{"formula": "rhombohedral HgZn3S3Te", "sg": "R3m, No. 160", "xc": "DFT-r2SCAN", "unit cell volume (hexagonal axes) [Å³]": 553.0, "number of formula units Z": 3}
{"formula": "orthorhombic Hf6CN5", "sg": "Cmmm, No. 65", "xc": "DFT-PBEsol", "unit cell volume (24 atoms) [Å³]": 277.0, "volume per atom [Å³]": 11.54}